crystal & space group & method & Fermi-level density of states [per eV per atom] \\
\hline
Sr$_2$Ca$_3$Ge$_4$ & P2$_1$/c & r2SCAN meta-GGA & 0.82 \\
ordered TiSb$_{0.5}$P$_{0.5}$ & R3m & r2SCAN meta-GGA & 0.19 \\
Yb2MnH6 & Fm-3m & r2SCAN meta-GGA & 1.04 \\
Mg3In12Sn & P4/mmm & r2SCAN meta-GGA & 0.40 \\
Ce2CmN3 & Immm & r2SCAN meta-GGA & 0.62 \\
Zr$_6$Pd$_7$Al$_{16}$ & Fm-3m & r2SCAN meta-GGA & 0.26 \\
VFe$_2$Rh & P4/mmm & r2SCAN meta-GGA & 0.73 \\
Mg3In4Sn & C2/m & r2SCAN meta-GGA & 0.39 \\
Fe$_6$NiRh & Cmmm & r2SCAN meta-GGA & 0.44 \\
Ca$_5$MgAg$_6$ & Immm & r2SCAN meta-GGA & 0.59 \\
La$_6$Pd$_5$Pt & Immm & r2SCAN meta-GGA & 0.78 \\
Hf2PdH2 & I4/mmm & r2SCAN meta-GGA & 0.71 \\
ScMgZnGa & F-43m & r2SCAN meta-GGA & 0.26 \\
ZrPd$_3$Si$_3$ & Cmcm & r2SCAN meta-GGA & 0.26 \\
La$_4$SbTeSe$_2$ & Imma & r²SCAN+rVV10 & 0.50 \\
HfZr2FeRh2Al3 & Amm2 & r2SCAN meta-GGA & 0.50 \\